{"formula": "rhombohedral BiAlO3", "sg": "R3c", "case": "Bi on Al's site, in the growth that favours it most", "xc": "r2SCAN with HSE06 band edges", "remark": "further charges may be stable", "formation energy (charge 0, Fermi level at VBM) [eV]": 3.39}